cesium rhodium selenide (CsRhSe₂) (P-3m1) by PET-OMat-S (machine-learned potential) => unit-cell volume (4 atoms) 105.4 Å³, volume per atom 26.34 Å³
PtMo₃GeSi₃ (P4mm) by r2SCAN => unit-cell volume 113.5 Å³, number of atoms in the cell 8
magnesium cadmium sulfide (MgCd₂S₃) (P3m1) by PBEsol => cell volume 144.2 Å³, number of formula units Z 1
ScAs₃Se₆ (R3m) by rVV10 => cell volume V (hexagonal axes, 30 atoms) 727.0 Å³, volume per atom 24.23 Å³
AgSe (F-43m) by PBE => unit cell volume 212.3 Å³, number of atoms in the cell 8
Si₂ZrTiO₈ (Cmm2) by HSE06 => unit-cell volume 229.5 Å³, number of formula units Z 2
C14 Cr₂Ti (P6₃/mmc) by rMS-RPBEl => volume of the conventional unit cell (12 atoms) 158.2 Å³
cesium thallium neptunium oxide (Cs₄TlNp₃O₁₂) (Im-3m) by r2SCAN => cell volume V (Z = 2) 722.8 Å³
Re₂WCN (R3m) by r2SCAN => unit-cell volume (hexagonal axes) 164.7 Å³, number of formula units Z 3
GaSn8Ge (P1) by r2SCAN => unit cell volume 325.4 Å³, number of formula units Z 1
In₄As₂NP (Cm) by PBEsol => conventional cell volume 381.1 Å³, number of atoms in the cell 16
ordered ZnS₀.₄Se₀.₄Te₀.₂ (Imm2) by PBEsol => unit cell volume (20 atoms) 441.4 Å³
zinc aluminum antimonide (Zn₆AlSb) (R-3m) by PBE => volume of the unit cell (hexagonal axes) 437.1 Å³, number of atoms in the cell 24
C₄H₈ClN (P2₁/c) by r²SCAN+rVV10 => cell volume V 568.4 Å³, number of atoms in the cell 56, volume per atom 10.15 Å³
ScGe (P21/m) by HSE12 => cell volume 75.75 Å³, number of atoms in the cell 4, volume per atom 18.94 Å³
PtGeTe (P2₁3) by r2SCAN => volume of the conventional unit cell 249.6 Å³, number of formula units Z 4
ZrKSe₂F (P2₁/m) by r²SCAN+rVV10 => cell volume (Z = 2) 247.7 Å³, volume per atom 24.77 Å³
intermetallic TiNb₂Mo₄Al (R-3m) by PBEsol => cell volume V (hexagonal axes) 377.5 Å³, number of atoms in the cell 24, volume per atom 15.73 Å³
strontium lanthanum bismuth bromide (Sr₁₅LaBi₁₂Br₄) (Im-3m) by LDA => unit-cell volume (64 atoms) 2251 Å³
Lu₂GdH₃O₃ (P-6) by HSE06 => unit cell volume 92.34 Å³, number of formula units Z 1, volume per atom 10.26 Å³
Ni₂S₃ (dinickel trisulfide) (R-3) by r2SCAN => unit cell volume (hexagonal axes, 30 atoms) 470.4 Å³, volume per atom 15.68 Å³
Cu4NiSi2S7 (C2) by PET-OMat-S (machine-learned potential) => unit-cell volume (Z = 2) 493.2 Å³
bismuth aluminum oxide (BiAlO₃) (Pnma) by PBEsol => conventional cell volume 216.0 Å³, number of atoms in the cell 20
ordered Mg₀.₇₅Cd₀.₂₅Po (I-42m) by r²SCAN+rVV10 => unit cell volume (16 atoms) 586.9 Å³